Calculated properties

Pb2SeTe (Imma) by PET-MAD-S 1.6 (machine-learned potential) => unit-cell volume 1039 Å³, number of formula units Z 8, volume per atom 32.45 Å³
TaNb2AuC2S (R3m) by DFT-r2SCAN => unit-cell volume (hexagonal axes) 299.7 Å³, number of formula units Z 3, volume per atom 14.27 Å³
Lu3H3I2ClBr3 (Cm) by rVV10 => unit-cell volume (Z = 2) 546.5 Å³, volume per atom 22.77 Å³
BaMoPO6 (P-31c) by DFT-PBEsol => unit-cell volume (18 atoms) 243.1 Å³
Hf4Pt4TlInSb2 (I-4) by DFT-PBEsol => unit-cell volume 503.9 Å³, number of formula units Z 2, volume per atom 21.00 Å³
MgAgSb (F-43m) by DFT-r2SCAN => unit-cell volume (Z = 4) 275.6 Å³
V-phase Ti4Ni4Si7 by DFT-r2SCAN => unit-cell volume 767.4 Å³, number of atoms in the cell 60, volume per atom 12.79 Å³
MgMn5S8 (I-4m2) by DFT-r2SCAN => unit-cell volume 532.8 Å³, number of formula units Z 2
TiPt2 (Immm) by DFT-PBEsol => unit-cell volume 89.71 Å³, number of formula units Z 2
Cu2CrS4 (I-42m) by r2SCAN+rVV10 => unit-cell volume (Z = 2) 270.0 Å³
Ru4Pt (Immm) by DFT-r2SCAN => unit-cell volume 139.5 Å³, number of formula units Z 2
Sc2FeAl4Ga2 (I4/mmm) by DFT-HSE06 => unit-cell volume (18 atoms) 308.7 Å³
Sr6Au5 (Immm) by DFT-r2SCAN => unit-cell volume (22 atoms) 662.2 Å³
S (sulfur) (Pa-3) by r2SCAN+D4 => unit-cell volume 595.7 Å³, number of atoms in the cell 24
tetragonal ruthenium sesquisilicide by DFT-PBEsol => unit-cell volume (Z = 4) 272.5 Å³
Au3Ag7 (C2/m) by EAM (force field) => unit-cell volume 336.1 Å³, number of formula units Z 2